Simulation summary

Within r²SCAN+rVV10, Pnma SnSe(100) on P-3m1 Pr2O2S(0001) is found to have an interfacial work of separation of 0.48 J m-2, a shortest nearest-neighbour distance across the interface of 2.33 Å and an interface dipole barrier of 0.59 eV.
Within r²SCAN+rVV10, tetragonal BaTiO3 (210) deposited on rhombohedral RbYS2 (10-14) is found to have an interfacial work of separation of 1.41 J m-2, a shortest nearest-neighbour distance across the interface of 2.26 Å and an interface dipole barrier of 0.16 eV.
hexagonal HfB2 (10-11) deposited on rhombohedral BaTiO3 (11-20) was studied in r²SCAN+rVV10 (remark: this method failed a lab check: work of separation), where its interfacial work of separation equals 1.84 J m-2.
Within r²SCAN+rVV10, Ru (0001)/Pt2Si (101) is found to have an interfacial work of separation of 3.59 J m-2, a W_ad (capped at 2γ_metal) of 3.59 J m-2, a contact angle (CA) of 84 deg and an interlayer distance at the interface of 2.03 Å.
Within r²SCAN+rVV10, trigonal Sb2Te (0001) deposited on orthorhombic RuP2 (010) (remark: this method failed a lab check: work of separation) is found to have an interfacial work of separation of 0.76 J m-2.
Within r²SCAN+rVV10, tetragonal MnGa (001) deposited on orthorhombic LaScO3 (100) (remark: this method failed a lab check: work of separation) is found to have an interfacial work of separation of 1.52 J m-2.
hexagonal NbN (10-11) deposited on zircon-type TaBO4 (100) was studied in r²SCAN+rVV10 (remark: this method failed a lab check: work of separation), where its interfacial work of separation equals 2.52 J m-2.
Within r²SCAN+rVV10, Fm-3m MgO(100) on Pm-3m Mg3NF3(100) is found to have an interfacial work of separation of 2.10 J m-2, a shortest nearest-neighbour distance across the interface of 2.11 Å and an interface dipole barrier of -0.827 eV.
TiO2 (110) [P42/mnm] deposited on β-NaN3 (01-12) was studied in r²SCAN+rVV10, where its interfacial work of separation equals 0.583 J m-2, its shortest nearest-neighbour distance across the interface equals 2.19 Å and its interface dipole barrier equals 1.63 eV.
Within r²SCAN+rVV10, rhombohedral Ba2BiSbO6 (10-14) deposited on hexagonal MoSe2 (0001), coincidence cell 2 is found to have an interfacial work of separation of 0.353 J m-2, a shortest nearest-neighbour distance across the interface of 2.99 Å and an interface dipole barrier of -0.0892 eV.
Fm-3m LaTe(100) on Fm-3m TaN(100) was studied in r²SCAN+rVV10, where its interfacial work of separation equals 1.15 J m-2, its shortest nearest-neighbour distance across the interface equals 2.51 Å and its work function of LaTe minus that of TaN equals 0.187 eV.
Within r²SCAN+rVV10, hexagonal Ti2AlC (0001) deposited on rhombohedral RbSmO2 (0001) (remark: this method failed a lab check: work of separation) is found to have an interfacial work of separation of 0.357 J m-2.
P42/mnm SnO2(110) on P63mc GaN(10-10) was studied in r²SCAN+rVV10, where its interfacial work of separation equals 1.39 J m-2, its shortest nearest-neighbour distance across the interface equals 1.84 Å and its interface dipole barrier equals 0.98 eV.
tetragonal TaP (103) deposited on X1-La2SiO5 (10-1) was studied in r²SCAN+rVV10 (remark: this method failed a lab check: work of separation), where its interfacial work of separation equals 0.93 J m-2.
fluorite CaF2 (110) deposited on orthorhombic La2TiO5 (001) was studied in r²SCAN+rVV10, where its interfacial work of separation equals 1.66 J m-2, its shortest nearest-neighbour distance across the interface equals 2.06 Å and its interface dipole barrier equals -0.0143 eV.
Within r²SCAN+rVV10, P21/c HfO2(10-1) on Pmc21 AlInN2(010) [wurtzite (10-10)], fit 2 is found to have an interfacial work of separation of 2.07 J m-2, a shortest nearest-neighbour distance across the interface of 2.16 Å and an interface dipole barrier of 0.336 eV.
Within r²SCAN+rVV10, anti-ThCr2Si2-type Gd2BiO2 (001) deposited on mullite-type Bi2Al4O9 (001) (remark: this method failed a lab check: work of separation) is found to have an interfacial work of separation of 1.82 J m-2.
Within r²SCAN+rVV10, trigonal SrMg2Sb2 (10-11) deposited on orthorhombic BaGeO3 (001) is found to have an interfacial work of separation of 0.69 J m-2, a shortest nearest-neighbour distance across the interface of 2.00 Å and an interface dipole barrier of 1.57 eV.
Within r²SCAN+rVV10, tetragonal Pd4Se (110) deposited on half-Heusler HoNiSb (110) (remark: this method failed a lab check: work of separation) is found to have an interfacial work of separation of 3.10 J m-2.
Within r²SCAN+rVV10, monoclinic Nb2Se (100) deposited on orthorhombic SrSnO3 (001) (remark: this method failed a lab check: work of separation) is found to have an interfacial work of separation of 2.58 J m-2.
fcc Au (100) deposited on cubic YP (100) was studied in r²SCAN+rVV10, where its interfacial work of separation equals 1.70 J m-2, its shortest nearest-neighbour distance across the interface equals 2.49 Å and its work function of Au minus that of YP equals 1.14 eV.
Nb (110)/LaAlO3 (11−20) was studied in r²SCAN+rVV10 (remark: this method failed a lab check: a work of adhesion's change between two substrates), where its interfacial work of separation equals 1.95 J m-2, its W_ad (capped at 2γ_metal) equals 1.95 J m-2 and its contact angle (CA) equals 102 deg.
Within r²SCAN+rVV10, Pm-3m ScAl3(110) on P63/mmc YCuO2(11-20) (remark: this method failed a lab check: work of separation) is found to have an interfacial work of separation of 1.42 J m-2.
Within r²SCAN+rVV10, olivine-type BeAl2O4 (100) deposited on emplectite BiCuS2 (001) is found to have an interfacial work of separation of 0.84 J m-2, a shortest nearest-neighbour distance across the interface of 2.01 Å and an interface dipole barrier of 0.24 eV.